{"formula": "Pd3Te", "sg": "Fm-3m", "xc": "r²SCAN", "n(Pd 4d) per atom summed over filled states": 9.4, "mean energy of the filled palladium 4d states measured from the Fermi level [eV]": -2.66, "n(Te 5s) per atom summed over filled states": 1.8, "mean energy of the filled tellurium 5s states measured from the Fermi level [eV]": -12.23, "n(Te 5p) per atom summed over filled states": 3.9, "mean energy of the filled tellurium 5p states measured from the Fermi level [eV]": -5.02}
{"formula": "Ba2 O3 Sn1", "sg": "P-3m1", "xc": "r²SCAN", "theoretical smallest direct band-gap energy E_g,dir [eV]": 2.82}
{"formula": "yttrium gallium garnet (Y3Ga5O12)", "xc": "r²SCAN+D3", "cell parameter a [angstrom]": 12.248, "experiment": "a = 12.27 Å (garnet)"}
{"formula": "Fe1 Pt9 Ti2", "sg": "P4/mmm", "xc": "r²SCAN", "magnetic moment [Bohr magnetons per atom]": 0.00}
{"formula": "Ba4ZnCdAs2Sb2", "sg": "Cm", "xc": "PBEsol+D3(BJ)", "enthalpy of formation [eV per atom]": -0.89}
{"formula": "Nb1 Ta4 W1", "sg": "C2/m", "xc": "r²SCAN", "softest optical mode frequency at q = 0 (negative if unstable) [cm^-1]": 108.2}
{"formula": "Ir1 K1 Se2", "sg": "P-3m1", "xc": "PBEsol", "softest optical mode frequency at q = 0 (negative if unstable) [cm^-1]": 95.32}
{"formula": "Cu1 Er1 Sb2", "sg": "P4/nmm", "xc": "r²SCAN", "mean interband ε″ (800–2500 nm)": 17}